Computed values

Formula; Space group; Method; Result
Rb2CoBeH6; P-3m1; DFT (r2SCAN); "unit cell volume 126.5 Å³; number of atoms in the cell 10"
SnC; Cm; DFT (LDA); "unit cell volume 186.1 Å³; number of atoms in the cell 12; volume per atom 15.51 Å³"
ThI3F; C2/m; r2SCAN+rVV10; conventional cell volume (20 atoms) 653.0 Å³
Ag; R-3m; DFT-PBEsol; "unit cell volume (hexagonal axes) 150.0 Å³; number of atoms in the cell 9"